Simulation summary

GaYF$_{6}$(110) surface (Fm$\bar{3}$m), terminated by 2 F, with YGaF$_{2}$ beneath; DFT-r2SCAN; vertical relaxation of surface fluorine (negative towards the centre of the slab) -0.09 angstrom
Mn$_{2}$PaSi$_{2}$C (P4/mmm); DFT-r2SCAN; net spin moment 0.00 Bohr magnetons per atom